* Fe2AlB2 (space group Cmmm): CHGNet 0.3.0 (machine-learned potential) unit-cell volume (Z = 2) 91.16 Å³
* ErOs2 (space group Fd-3m): r2SCAN unit-cell volume 421.7 Å³, number of formula units Z 8, volume per atom 17.57 Å³
* FeCo6 (space group Cmcm): MEAM (force field) unit-cell volume 328.8 Å³, number of atoms in the cell 28, volume per atom 11.74 Å³
* Cs2AgCl7 (space group I4/mmm): PET-OMat-S (machine-learned potential) unit-cell volume 669.5 Å³, number of formula units Z 2
* Sc3IrCu2Al3 (space group P-62m): AM05 unit-cell volume 150.7 Å³, number of formula units Z 1, volume per atom 16.75 Å³
* In2SbAs (space group P-4m2): PBEsol unit-cell volume (4 atoms) 125.5 Å³, volume per atom 31.39 Å³
* V3WGe8 (space group Immm): r2SCAN unit-cell volume (24 atoms) 350.9 Å³
* Ta5Sb3As (space group Cm): PET-OMAD-S (machine-learned potential) unit-cell volume (18 atoms) 357.7 Å³
* KrH2 (space group P42/mnm): r2SCAN+rVV10 (remark: doubtful) unit-cell volume (Z = 2) 165.4 Å³
* Ca3CoO6 (space group C2): r2SCAN+U unit-cell volume 1006 Å³, number of atoms in the cell 80
* Li2Au2TiS4 (space group I-42m): PET-OMAD-S+D3(BJ) (machine-learned potential) unit-cell volume (18 atoms) 326.5 Å³, volume per atom 18.14 Å³
* FePd4Co4 (space group C2/m): PBEsol unit-cell volume (Z = 2) 226.9 Å³
* double perovskite K2AgSbCl6: PBEsol unit-cell volume 1148 Å³, number of formula units Z 4
* weberite-type La3TaO7: HSE06 unit-cell volume 658.2 Å³, number of formula units Z 4, volume per atom 14.96 Å³
* Ag2HgSnTe4 (space group Amm2): SevenNet-0 (machine-learned potential) unit-cell volume (Z = 2) 564.7 Å³
* Hf3VSe6Te2 (space group Pm): rVV10 unit-cell volume (12 atoms) 313.0 Å³
* Re3PtFe4 (space group Fmm2): PET-OMat-S (machine-learned potential) unit-cell volume 405.6 Å³, number of atoms in the cell 32
* cubic KMnCl3: MACE-MPA-0 (machine-learned potential) unit-cell volume (5 atoms) 128.5 Å³
* NiCo2S4 (space group C2/m): r2SCAN+rVV10 unit-cell volume 194.0 Å³, number of formula units Z 2, volume per atom 13.86 Å³
* CaCO3 (space group P-1): HSE06 unit-cell volume 122.8 Å³, number of atoms in the cell 10
* In4BSb5 (space group Cm): LDA unit-cell volume 603.1 Å³, number of atoms in the cell 20
* GeSi5 (space group P3m1): PET-MAD-S 1.6 (machine-learned potential) unit-cell volume 123.3 Å³, number of formula units Z 1, volume per atom 20.56 Å³
* TaNi2Al3 (space group P4/mmm): vdW-DF unit-cell volume 84.63 Å³, number of atoms in the cell 6, volume per atom 14.10 Å³
* LiMoF4 (space group Pbcn): r2SCAN+U unit-cell volume 284.6 Å³, number of atoms in the cell 24